Ag6AuSn (Pmm2, #25); r2SCAN meta-GGA (remark: metallic, and in good metals electrons carry most of the heat); bulk over shear modulus: 3.90; longitudinal sound speed: 3.50 km/s; transverse sound speed: 1.53 km/s; mean sound speed: 1.73 km/s; Debye temperature: 196 K; minimum lattice thermal conductivity: 0.53 W/(m K)
AgAlCr4S8 (F-43m, #216); r2SCAN meta-GGA; bulk over shear modulus: 2.45; longitudinal sound speed: 6.06 km/s; transverse sound speed: 3.12 km/s; mean sound speed: 3.49 km/s; Debye temperature: 394 K; minimum lattice thermal conductivity: 0.98 W/(m K)
Ca3Zn4 (Immm, #71); r2SCAN meta-GGA (remark: metallic, and in good metals electrons carry most of the heat); bulk over shear modulus: 2.73; longitudinal sound speed: 3.83 km/s; transverse sound speed: 1.90 km/s; mean sound speed: 2.13 km/s; Debye temperature: 219 K; minimum lattice thermal conductivity: 0.51 W/(m K)
Fe7Sb10O18Br8 (P-1, #2); r2SCAN+U+rVV10; bulk over shear modulus: 2.25; longitudinal sound speed: 3.13 km/s; transverse sound speed: 1.65 km/s; mean sound speed: 1.85 km/s; Debye temperature: 207 K; minimum lattice thermal conductivity: 0.51 W/(m K)